Calculated properties

Compound, Symmetry, Functional, Imaginary part of the interband dielectric function averaged over 800–2500 nm, Mean absorption cross section per unit volume of a small sphere in water at wavelengths from 700 to 1350 nm [μm² per μm³], Mean absorption cross section per unit volume of a small sphere in water at wavelengths from 400 to 700 nm [μm² per μm³]
Pd5CdS, #123, r2SCAN meta-GGA, 45.8, 3.3, 17.4